Q: What does optB88-vdW give for Li₅NaH₄At₂ (space group C222, no. 21)?
A: The unit cell volume is 393.0 Å³, the number of atoms in the cell is 24 and the volume per atom is 16.37 Å³.

Q: What does r2SCAN+rVV10 give for SnCu₂SeS₂ (space group Imm2, no. 44)?
A: The cell volume is 248.6 Å³ and the number of atoms in the cell is 12.

Task: estimate the PET-OMat-S (machine-learned potential) result for Ru₄FeMnTi₂ (space group I4/mmm, no. 139).
Answer: cell volume V 222.6 Å³, number of atoms in the cell 16 and volume per atom 13.91 Å³

Q: What does DFT (PBE) give for Mn₂WP₁₂ (space group C2/c, no. 15)?
A: The unit cell volume is 872.4 Å³ and the number of atoms in the cell is 60.

Task: estimate the DFT (PBEsol) result for Hg4BeSTe4 (space group Cm).
Answer: conventional cell volume 600.9 Å³ and number of atoms in the cell 20

Q: What does SevenNet-l3i5 (machine-learned potential) give for Na3RuF7 (space group Cm)?
A: The unit cell volume (Z = 2) is 317.6 Å³.

Task: estimate the DFT (r2SCAN) result for MoSr₃O₆ (space group C2/m, no. 12).
Answer: cell volume V 297.6 Å³ and number of atoms in the cell 20

Task: estimate the DFT (PBEsol) result for NpNaKCl₆ (space group Cm, no. 8).
Answer: cell volume V 530.6 Å³, number of formula units Z 2 and volume per atom 29.48 Å³

Q: What does PET-MAD-S 1.6 (machine-learned potential) give for SnCd₂S₂Te (space group I4/mmm, no. 139)?
A: The unit-cell volume (Z = 2) is 295.1 Å³ and the volume per atom is 24.59 Å³.

Task: estimate the r2SCAN+rVV10 result for ZnSr₂As₂ (space group Pmmn, no. 59).
Answer: unit cell volume (10 atoms) 267.3 Å³

Q: What does DFT (r2SCAN) give for CrNaSe₂ (space group R3̄m, no. 166)?
A: The volume of the conventional unit cell (hexagonal axes) is 248.6 Å³ and the number of formula units Z is 3.

Q: What does AM05 give for marshite (CuI)?
A: The unit-cell volume is 212.9 Å³ and the number of atoms in the cell is 8.

Task: estimate the r2SCAN+rVV10 result for Al₂KRbBr₈ (space group Cmmm, no. 65).
Answer: unit cell volume 762.3 Å³ and number of formula units Z 2

Task: estimate the hybrid DFT (HSE06) result for AlNi₂Co (space group R3̄m, no. 166).
Answer: conventional cell volume (hexagonal axes, 12 atoms) 142.9 Å³

Q: What does GAM give for Mn₂Hg₂STe₃ (space group Pmmm, no. 47)?
A: The unit cell volume is 227.1 Å³ and the number of formula units Z is 1.

Task: estimate the PET-OMat-S (machine-learned potential) result for PbFCl-type SrFCl.
Answer: cell volume 122.7 Å³, number of atoms in the cell 6 and volume per atom 20.45 Å³